We ran Boltzmann transport at a constant relaxation time (r²SCAN's bands fitted to HSE06's, with spin-orbit coupling) on Cs3Nb2Cl15 (P321) (temperature: 300, bands: hse06, doping: 19) and found that its Seebeck coefficient with 10¹⁹ holes per cm³ at 300 K from the bands alone is 370 μV/K, its conductivity mass with 10¹⁹ holes per cm³ at 300 K is 0.34 mₑ, its complexity factor with 10¹⁹ holes per cm³ at 300 K is 11.7, its peak power factor with holes at 300 K for 10 fs is 22.1 μW/(cm K²), its peak power factor with holes at 300 K for 10 fs along the best axis is 66.2 μW/(cm K²) and its ratio of the best axis's peak power factor with holes at 300 K to the worst axis's at that doping is 1000.